DFT results

| crystal | space group | theory | result |
|---|---|---|---|
| AgFe4Ta | F-43m | r2SCAN | μ_Ta -0.88 μ_B; μ_Fe 2.56 μ_B |
| Al12V | Im-3 | r2SCAN | μ_V 1.26 μ_B |
| Li4Ag3SrF12 | Im-3 | r2SCAN | μ_Ag 0.57 μ_B; μ_F 0.10 μ_B |
| Ba2NiPdSb2 | P-6m2 | r2SCAN+rVV10 | μ_Ni 0.39 μ_B |
| Ni2CoMg3 | Fd-3m | r2SCAN | μ_Co 1.84 μ_B |
| V2CrGaO6 | R3 | r2SCAN+U | μ_Cr -2.36 μ_B |
| Ni9CoTi2 | P4/mmm | r2SCAN | μ_Ti -0.06 μ_B; μ_Co 2.19 μ_B |
| Co4Fe5Ge | C2/m | r2SCAN | μ_Ge -0.04 μ_B |